Simulation summary

Task: estimate the r2SCAN result for AgMg3Sr (space group P21/m, #11) (remark: elastically unstable).
Answer: elastic constant C44 3.1 GPa, elastic constant C55 20.2 GPa, elastic constant C66 6.2 GPa, elastic constant C15 -1.2 GPa, elastic constant C25 -3.5 GPa and elastic constant C35 4.4 GPa

Task: estimate the r2SCAN result for ZnIrCoTa (space group F-43m, #216).
Answer: elastic constant C11 290 GPa, elastic constant C12 200 GPa and elastic constant C44 127 GPa

Q: What does r²SCAN+rVV10 give for SnTeSe4 (space group C2/m, #12)?
A: The elastic constant C11 is 31.8 GPa, the elastic constant C12 is 12.4 GPa, the elastic constant C13 is 15.8 GPa, the elastic constant C22 is 97.0 GPa, the elastic constant C23 is 28.7 GPa and the elastic constant C33 is 79.4 GPa.

Task: estimate the r2SCAN result for Au2Zr (space group I4/mmm, #139) (remark: elastically unstable).
Answer: elastic constant C11 165 GPa, elastic constant C12 175 GPa, elastic constant C13 122 GPa, elastic constant C33 268 GPa, elastic constant C44 64.0 GPa and elastic constant C66 102 GPa

Task: estimate the r2SCAN result for Ga2ZnNi5 (space group Cmmm, #65).
Answer: elastic constant C11 243 GPa, elastic constant C12 159 GPa, elastic constant C13 162 GPa, elastic constant C22 271 GPa, elastic constant C23 131 GPa and elastic constant C33 277 GPa

Q: What does r2SCAN give for BaTaO2N (space group P4mm)?
A: The elastic constant C11 is 345 GPa, the elastic constant C12 is 115 GPa, the elastic constant C13 is 92.0 GPa, the elastic constant C33 is 104 GPa, the elastic constant C44 is 103 GPa and the elastic constant C66 is 119 GPa.

Task: estimate the r2SCAN result for Pd6NiCo2 (space group Fmmm, #69).
Answer: elastic constant C11 224 GPa, elastic constant C12 144 GPa, elastic constant C13 151 GPa, elastic constant C22 230 GPa, elastic constant C23 143 GPa and elastic constant C33 233 GPa

Task: estimate the r²SCAN+rVV10 result for BaP (space group C2/m).
Answer: elastic constant C44 11.3 GPa, elastic constant C55 28.4 GPa, elastic constant C66 14.6 GPa, elastic constant C15 13.9 GPa, elastic constant C25 -6.3 GPa and elastic constant C35 2.8 GPa

Q: What does r²SCAN+U+rVV10 give for C2H6FeO6 (space group P21/c, #14)?
A: The elastic constant C46 is -2.1 GPa.

Task: estimate the r2SCAN result for GaCuCoTi (space group F-43m, #216).
Answer: elastic constant C11 208 GPa, elastic constant C12 131 GPa and elastic constant C44 115 GPa

Task: estimate the r2SCAN result for LiNbO3-type ZnGeO3.
Answer: elastic constant C11 426 GPa, elastic constant C12 179 GPa, elastic constant C13 127 GPa, elastic constant C33 341 GPa, elastic constant C44 103 GPa and elastic constant C14 7.0 GPa

Q: What does r2SCAN give for CrNbB (space group Pnma, #62)?
A: The elastic constant C11 is 500 GPa, the elastic constant C12 is 213 GPa, the elastic constant C13 is 121 GPa, the elastic constant C22 is 442 GPa, the elastic constant C23 is 162 GPa and the elastic constant C33 is 522 GPa.

Q: What does r2SCAN give for AlInSc (space group P-6m2, #187)?
A: The elastic constant C11 is 145 GPa, the elastic constant C12 is 59.6 GPa, the elastic constant C13 is 48.7 GPa, the elastic constant C33 is 123 GPa and the elastic constant C44 is 63.8 GPa.

Q: What does r²SCAN+rVV10 and r²SCAN give for Sn3Sr14As12 (space group R3, #146)?
A: The elastic constant C15 is 0.7 GPa.

Q: What does r2SCAN give for CaGa2S4 (space group Fddd)?
A: The elastic constant C44 is 14.6 GPa, the elastic constant C55 is 24.4 GPa and the elastic constant C66 is 33.9 GPa.

Task: estimate the r2SCAN result for Zr5Sc (space group Cm, #8).
Answer: elastic constant C44 47.5 GPa, elastic constant C55 45.7 GPa, elastic constant C66 41.6 GPa, elastic constant C15 -3.7 GPa, elastic constant C25 -1.7 GPa and elastic constant C35 2.9 GPa